First-principles data

At the r2SCAN+rVV10 level, wurtzite InN shows a volume of the conventional unit cell (4 atoms) of 62.09 Å³ and a volume per atom of 15.52 Å³.
At the BLYP level, MgSr [Pm-3m, No. 221] shows a volume of the conventional unit cell (Z = 1) of 75.89 Å³ and a volume per atom of 37.95 Å³.
According to DFT (r2SCAN), InAlSi2O6 [P21] has a volume of the conventional unit cell of 320.6 Å³, a number of formula units Z of 2 and a volume per atom of 16.03 Å³.
According to DFT-PBE, GeSiS4 [I-4, No. 82] has a volume of the conventional unit cell of 292.3 Å³ and a number of formula units Z of 2.
At the DFT (r2SCAN) level, Zr2Ag3Al2 [Cmmm] shows a volume of the conventional unit cell of 258.0 Å³ and a number of atoms in the cell of 14.
According to SevenNet-0 (machine-learned potential), Ti3WCo2 [P4/mmm] has a volume of the conventional unit cell (6 atoms) of 84.98 Å³.
According to DFT (r2SCAN), Ag18Bi5WSe18 [P1, No. 1] has a volume of the conventional unit cell (Z = 1) of 1028 Å³ and a volume per atom of 24.47 Å³.
At the PET-MAD-S 1.6 (machine-learned potential) level, Ga3SbAs2 [P3m1, No. 156] shows a volume of the conventional unit cell (6 atoms) of 148.9 Å³.
According to DFT (r2SCAN), TlSc15Ta16O64 [C2, No. 5] has a volume of the conventional unit cell of 2248 Å³, a number of atoms in the cell of 192 and a volume per atom of 11.71 Å³.
According to r2SCAN+D3(BJ), Ca2CrO3Br [P4/nmm, No. 129] (remark: not the ground state) has a volume of the conventional unit cell of 211.5 Å³ and a number of atoms in the cell of 14.
According to SevenNet-0 (machine-learned potential), CuCl [Fm-3m, No. 225] has a volume of the conventional unit cell of 133.2 Å³, a number of formula units Z of 4 and a volume per atom of 16.65 Å³.
According to rev-vdW-DF2, HfZrTaS6 [P3m1, No. 156] has a volume of the conventional unit cell (9 atoms) of 189.6 Å³ and a volume per atom of 21.06 Å³.
According to AM05, Ni2AuCuSn4 [P-3m1, No. 164] has a volume of the conventional unit cell (Z = 1) of 145.8 Å³ and a volume per atom of 18.23 Å³.
According to DFT (r2SCAN), HgSnF6 [R-3, No. 148] has a volume of the conventional unit cell (hexagonal axes, 24 atoms) of 365.3 Å³.
According to SOGGA, K2RbPS4 [I-42m, No. 121] has a volume of the conventional unit cell of 485.8 Å³ and a number of atoms in the cell of 16.
According to MACE-MPA-0 (machine-learned potential), Sc4Sb2AsP [P-3m1, No. 164] has a volume of the conventional unit cell of 178.8 Å³ and a number of atoms in the cell of 8.
At the DFT-PBEsol level, Fe3TeO6 [R3, No. 146] shows a volume of the conventional unit cell (hexagonal axes) of 329.6 Å³ and a number of formula units Z of 3.
According to hybrid DFT (HSE06), calcio-olivine (Ca2SiO4) has a volume of the conventional unit cell of 385.8 Å³, a number of formula units Z of 4 and a volume per atom of 13.78 Å³.
According to DFT-PBE, Li2Cu3F6 [C2/m, No. 12] has a volume of the conventional unit cell of 277.2 Å³, a number of formula units Z of 2 and a volume per atom of 12.60 Å³.
According to SevenNet-l3i5 (machine-learned potential), CuTiF6 [P-31c] has a volume of the conventional unit cell (16 atoms) of 204.1 Å³.
According to DFT-PBE, Ca2MgPdHg [Imm2, No. 44] has a volume of the conventional unit cell (10 atoms) of 256.4 Å³.
At the optPBE-vdW level, LaInAl [P6_3/mmc, No. 194] shows a volume of the conventional unit cell of 159.4 Å³ and a number of formula units Z of 2.
At the PET-MAD-S 1.6 (machine-learned potential) level, Sn3Si [Imm2, No. 44] shows a volume of the conventional unit cell (16 atoms) of 499.3 Å³.
According to DFT-PBE, PbGeS4 [Cmmm, No. 65] has a volume of the conventional unit cell of 286.6 Å³ and a number of formula units Z of 2.
According to DFT (r2SCAN), LaIrIn [Pnma, No. 62] has a volume of the conventional unit cell of 278.0 Å³ and a number of formula units Z of 4.
According to DFT (r2SCAN), Na2ZrS3 [C2/m] has a volume of the conventional unit cell (24 atoms) of 504.5 Å³.
According to DFT (r2SCAN), LaMnRhSi2 [I-4m2, No. 119] has a volume of the conventional unit cell (10 atoms) of 177.9 Å³.
At the hybrid DFT (HSE06) level, YZn3N3 [P6_3/m, No. 176] shows a volume of the conventional unit cell of 195.9 Å³ and a number of formula units Z of 2.
According to DFT (LDA), Ta2VMoGa2 [P-4m2, No. 115] has a volume of the conventional unit cell of 90.69 Å³, a number of atoms in the cell of 6 and a volume per atom of 15.12 Å³.
According to DFT (LDA), Mg8SiGe3 [Pm-3m, No. 221] has a volume of the conventional unit cell of 252.4 Å³, a number of formula units Z of 1 and a volume per atom of 21.04 Å³.
According to DFT (r2SCAN), ScMg2Sn [P4/mmm, No. 123] has a volume of the conventional unit cell of 86.68 Å³ and a number of atoms in the cell of 4.
According to DFT (r2SCAN), Ca3P2F [C2/c, No. 15] has a volume of the conventional unit cell of 1068 Å³ and a number of atoms in the cell of 48.